| formula | space group | case | method | result |
|---|---|---|---|---|
| GeIr2Li6 | #166 | - | DFT (r2SCAN) | C_abs/V of a small sphere in water (400–700 nm) 15 μm²/μm³; C_abs/V of a small sphere in water (700–1350 nm) 3.6 μm²/μm³ |
| ZrTaAl | Imma | - | DFT (r2SCAN) | imaginary dielectric function ε_2 (interband only) at 3 eV 14; imaginary dielectric function ε_2 (interband only) at 5 eV 7.5 |
| Bi2Sn2Te5 | #164 | - | r2SCAN+rVV10 | exfoliation energy per unit area 18.9 meV/Å²; per-atom exfoliation energy 36 meV atom⁻¹; monolayer ionization potential 4.96 eV |
| Ba2PtSn6 | #164 | - | DFT (r2SCAN) | DOS at E_F 0.38 per eV per atom |
| B2RuW3 | #42 | - | DFT (r2SCAN) | net magnetic moment μ 0.00 μB/atom |
| Ta2Cr4Si5 | Ibam | - | DFT-PBEsol | upshift of the highest-wavenumber Raman line at 1% compressive linear strain 24.0 1/cm |
| ordered In0.25Al0.75Sb | #215 | vacancy on the In sublattice, growth conditions giving the lowest defect formation energy | r2SCAN+rVV10 with HSE06 band edges | defect formation energy at the valence band maximum (q = 0) 2.77 eV; defect formation energy at the valence band maximum (q = -1) 3.07 eV; defect formation energy at the valence band maximum (q = -2) 3.70 eV; defect formation energy at the valence band maximum (q = -3) 4.59 eV |
| P2S3 | #31 | calculated at 300 K | r2SCAN+rVV10 | lattice thermal conductivity κ_L in the a direction 7.5 W m⁻¹ K⁻¹; κ_ph ∥ b 0.98 W m⁻¹ K⁻¹; c-axis phonon thermal conductivity k_ph 4.0 W m⁻¹ K⁻¹ |